## Au3Ba2Si in Pmm2
DFT (r2SCAN) results
wavenumber of the lowest-lying optical phonon at the Brillouin zone centre (negative if imaginary): 50.86 1/cm

## C2H8MnN10 in P2_1
r2SCAN+rVV10 results
electron mass parallel to the b-axis: 1.9 m_0
effective mass mn* for electrons 16° away from [10−1]: 2.9 m_0
effective electron mass at 23° to the a* axis: 4.5 m_0

## AlBS4Zn in I-4, T/K = 600
DFT (r2SCAN) results
median mean free path of heat-carrying phonons: 89 nm
median speed of heat-carrying phonons: 3.5 km s⁻¹
median heat-carrier lifetime: 24 ps

## HgMg3Se4 in Pmn2_1, hydrogen interstitial defect, in the growth regime where the defect forms most readily
r2SCAN+rVV10 with HSE06 band edges results
remark: further charges may be stable
formation energy at the VBM for charge state +1: 0.02 eV
formation energy at the VBM for charge state -1: 4.05 eV

## germanium disulfide in I-42d
DFT (r2SCAN) results
remark: signs depend on the cell's orientation
piezoelectric charge constant (d14): -0.1 pC/N
piezoelectric charge constant (d36): 12.2 pC/N

## I2N2Sn in C2/m
r2SCAN+rVV10 results
enthalpy of formation: -0.3 eV/atom

## Nb2Ta2Ti3 in C2/m
DFT (r2SCAN) results
enthalpy of formation: 0.1 eV/atom

## Al3Ta4 in P6/mmm, tantalum-site vanadium (8-fold site), site fraction 1/16
hybrid DFT (HSE06) results
near-Fermi-level density of states (DOS, window half-width ≈ 0.4 eV): 0.596 states/eV per atom

## B3KO6Zn in P-1, conduction-band electrons
HSE06 with spin–orbit coupling results
largest ratio of power factor to scattering time at 300 K: 3.2 ×10¹⁰ W/(m K² s)
largest ratio of power factor to scattering time at 600 K: 8.9 ×10¹⁰ W/(m K² s)
largest ratio of power factor to scattering time at 900 K: 16 ×10¹⁰ W/(m K² s)

## L12 Ni3Pt in Pm-3m, (001) plane strained biaxially by +1.5%
PET-OMat-S (machine-learned potential) results
wavenumber of the lowest-lying optical phonon at the Brillouin zone centre (negative if imaginary): 142.8 1/cm

## PbPd2Sm2 in P4/mbm
DFT (r2SCAN) results
electron-phonon resistivity at 300 K: 33 micro-ohm cm

## MgNi5Ti4 in P4/mmm
DFT (r2SCAN) results
absorptive part of the interband relative permittivity at 0.5 eV: 75
absorptive part of the interband relative permittivity at 0.75 eV: 34
absorptive part of the interband relative permittivity at 1 eV: 22
absorptive part of the interband relative permittivity at 1.25 eV: 17
absorptive part of the interband relative permittivity at 1.5 eV: 11
absorptive part of the interband relative permittivity at 2 eV: 9.0

## PtSSe3Zr, zirconium-site indium in a sheet, site fraction 1/6
hybrid DFT (HSE06) results
remark: doubtful
vacuum work function: 5.9 eV

## zinc-blende AlP in F-43m, -0.5% biaxial strain in the (110) plane
SevenNet-0 (machine-learned potential) results
volume per atom: 21 Å^3/atom

## AlAuO2 in Pna2_1
hybrid DFT (HSE06) results
wavenumber of the lowest-lying optical phonon at the Brillouin zone centre (negative if imaginary): 51.61 1/cm

## zinc oxide in P6_3mc, temperature: 300
Boltzmann equation in PET-MAD, on a structure that the potential relaxed and DFT didn't results
MLIP-BTE ⟨κ_lat⟩ at 300 K: 54.14 W/(m·K)
BTE-calculated κ_latt in the direction of easiest heat flow at 300 K (ML interatomic potential): 63.14 W/(m·K)
lattice thermal conductivity along the least conductive direction at 300 K (BTE, machine-learned potential): 49.64 W/(m·K)
max/min LTC anisotropy at 300 K (MLIP-BTE): 1.27
average isotopically pure lattice thermal conductivity at 300 K (BTE, machine-learning potential): 60.75 W/(m·K)
mean ratio of phonon linewidth to phonon frequency at 300 K from the Boltzmann equation with MLIP force constants: 0.70 %
lab value: ZnO (wurtzite, P63mc): thermal conductivity = 60 W/(m K) (300 K)